Calculated properties

formula & symmetry & theory & result \\
\hline
CdHgI4 & No. 115 & PET-MAD-S 1.6+D3(BJ) (machine-learned potential) & unit cell volume 241.9 Å³; number of formula units Z 1 \\
CaI2 & No. 189 & r2SCAN+D3(BJ)-ATM & unit cell volume (9 atoms) 310.0 Å³ \\
Ba2Ag5Ge3 & P-4m2 & r2SCAN & unit cell volume (Z = 1) 240.0 Å³; volume per atom 24.00 Å³ \\
1T-HfSe2 & No. 164 & LDA & unit cell volume (Z = 1) 70.22 Å³ \\
BaHO2V & No. 123 & SevenNet-l3i5 (machine-learned potential) & unit cell volume (Z = 1) 66.41 Å³ \\
CaCl2H2Na2 & No. 123 & LDA & unit cell volume (7 atoms) 148.9 Å³ \\
VMn12Fe10B6 & F-43m & PBE & unit cell volume (Z = 4) 1151 Å³ \\
CaWO4 & I41/a & OFR2 & unit cell volume 307.7 Å³; number of atoms in the cell 24; volume per atom 12.82 Å³ \\
Ca2MoO5 & No. 107 & AM05 & unit cell volume 288.6 Å³; number of atoms in the cell 16; volume per atom 18.04 Å³ \\
Mn2FeMoO6 & P1 & r2SCAN+U & unit cell volume (10 atoms) 110.3 Å³; volume per atom 11.03 Å³ \\
VSn & P6/mmm & r2SCAN & unit cell volume (6 atoms) 118.3 Å³; volume per atom 19.71 Å³ \\
CuO5Sc3 & No. 15 & r2SCAN+U & unit cell volume (Z = 4) 423.7 Å³; volume per atom 11.77 Å³ \\
Cd3MgO8Sn2 & No. 6 & HSE06 & unit cell volume (14 atoms) 170.7 Å³ \\
zinc-blende AlN & - & r2SCAN+rVV10 & unit cell volume 83.17 Å³; number of formula units Z 4 \\
Ru5Ta2W & No. 42 & HISS & unit cell volume (32 atoms) 468.0 Å³ \\
As4HgIn4Se & No. 160 & PBEsol & unit cell volume (hexagonal axes) 852.2 Å³; number of atoms in the cell 30; volume per atom 28.41 Å³ \\